DFT results

Within PET-MAD-S 1.6 (machine-learned potential), Hf1 Pd9 Si2 [P4/mmm] is found to have a cell volume of 176.8 Å³ and a number of atoms in the cell of 12.

Within DFT-PBEsol, Ga1 Se1 Te1 Tl1 [Ima2] is found to have a unit cell volume (Z = 4) of 440.3 Å³.

In1 Ti1 Zn1 Zr1 [P4mm] was studied in r2SCAN-L, where its volume of the unit cell (Z = 1) equals 74.96 Å³.

Br6 Ce2 Na1 [P-31m] was studied in r2SCAN+U, where its volume of the conventional unit cell equals 325.4 Å³ and its number of atoms in the cell equals 9.

Within DFT-PBE, Cd1 Co3 N1 [Pm-3m] is found to have a unit cell volume of 56.85 Å³ and a number of atoms in the cell of 5.

Within PET-OMAD-S (machine-learned potential), Al4 As5 Ga1 [I-4m2] is found to have a cell volume V of 457.4 Å³ and a number of formula units Z of 2.

CaNi2Si2N [I4/mmm] was studied in DFT-r2SCAN, where its volume of the unit cell equals 163.4 Å³ and its number of atoms in the cell equals 12.

Within DFT-r2SCAN, Ga5 In1 P7 Sc1 [R3m] is found to have a cell volume (hexagonal axes, 42 atoms) of 916.0 Å³ and a volume per atom of 21.81 Å³.

La1 Nb7 O12 [P21/c] was studied in r2SCAN+rVV10, where its cell volume V equals 988.8 Å³ and its number of atoms in the cell equals 80.

In3 Mg12 Sn1 [P4/mmm] was studied in DFT-r2SCAN, where its unit cell volume equals 355.4 Å³, its number of atoms in the cell equals 16 and its volume per atom equals 22.21 Å³.

Within r2SCAN+rVV10, Au1 I4 In1 [I-4] is found to have a unit cell volume of 466.9 Å³, a number of atoms in the cell of 12 and a volume per atom of 38.91 Å³.

NbAu2 [P6/mmm] was studied in DFT-HSE06, where its unit-cell volume equals 51.19 Å³, its number of atoms in the cell equals 3 and its volume per atom equals 17.06 Å³.